Computed values

- potassium silver zinc selenide KAgZnSe₂ [Cmme]: r2SCAN+rVV10 main component V_zz of the EFG tensor at K -0.83 ×10²¹ V/m², η_Q(K) 0.87, K quadrupolar coupling constant C_Q (absolute value) 1.21 MHz, highest nuclear quadrupole resonance frequency of potassium 0.678 MHz, main component V_zz of the EFG tensor at Ag -20.0 ×10²¹ V/m², η_Q(Ag) 0.41
- BaFe₂(PO₄)₂ [P1], evaluated at temperature T = 300 K: r2SCAN+U 3rd-order/2nd-order force ratio in percent for thermal displacements with classical statistics 14, four-phonon share of heat-carrying phonon scattering in per cent 7, tunnelling contribution as a percentage of thermal conductivity 10
- barium strontium palladium fluoride BaSrPdF₆ [Aea2]: r²SCAN longitudinal e_max 0.05 C/m², maximum longitudinal piezoelectric strain coefficient 1.5 pC/N, largest piezoelectric shear constant d 4.2 pC/N, absolute value of the hydrostatic piezoelectric modulus d_h 0.4 pC/N, largest longitudinal open-circuit electric field per unit uniaxial stress 25.9 mV m/N, maximum thickness-mode electromechanical coupling coefficient k_t² 0.1 %
- nickel chromium titanium oxide NiCr₂TiO₆ [R3]: r2SCAN+U magnetic polarization J 0.47 T
- WMoCr intermetallic [I4mm]: r²SCAN interband contribution to ε_2 at 3 eV 23, interband contribution to ε_2 at 5 eV 20
- LaMn₂AlGaB [P4mm]: r²SCAN (remark: doubtful; without LO-TO splitting) highest-frequency Γ mode without LO–TO splitting 559 cm⁻¹
- promethium thulium sulfide PmTm₃S₆ [P2₁/m]: r2SCAN shifted to the HSE06 gap (remark: 4f levels left out) theoretical offset of the absorption onset above the band gap 0.66 eV, direct-transition absorption onset at α = 10 × 10⁴ cm⁻¹ 3.84 eV, direct-transition absorption coefficient α(589 nm) 0.045 per μm, η_max of an ideal 0.5 μm thick solar cell (direct transitions only) 10.1 %
- rubidium tin telluride RbSnTe₃ [P1̄]: r2SCAN+rVV10 net magnetic moment μ 0.00 μB per atom
- wollastonite (monocalcium silicate) [P1̄]: r²SCAN single-crystal elastic constant C45 -0.3 GPa, single-crystal elastic constant C46 2.1 GPa, single-crystal elastic constant C56 0.3 GPa
- LiAl₂PN₄ [Pmn2₁]: r²SCAN net magnetic moment μ 0.00 μB per atom
- C4H14Cl4HgN2 [P21/c]: r2SCAN+SOC energy separation of the spin-split valence bands 0.00 meV, linear-in-k valence-band spin-splitting parameter 0.00 eV Å, SOC-induced conduction-band spin splitting 0.00 meV, linear spin-splitting coefficient of the conduction band 0.00 eV Å
- C₁₇H₁₁Cl₂N₃Zn [P1̄]: r2SCAN+rVV10 E_above_hull 208 meV per atom, cohesive energy of the solid 5.26 eV per atom, ρ_calc 1.76 g cm⁻³